Calculated properties

According to r2SCAN+rVV10, monoclinic Cu2GeS3 has a volume of the unit cell of 433.2 Å³ and a number of formula units Z of 4.
At the r²SCAN level, ordered NiGa0.5Al1.5 [P-4m2] shows a volume of the unit cell (6 atoms) of 89.22 Å³.